First-principles data

With r2SCAN+rVV10 and r2SCAN, we obtain for C9H7BrCuN3O2 in No. 2 a strongest infrared line of 2858 cm-1, a strongest infrared line's intensity of 7416 km/mol, a total infrared intensity of 13526 km/mol and a highest polar longitudinal frequency of 3249 cm-1.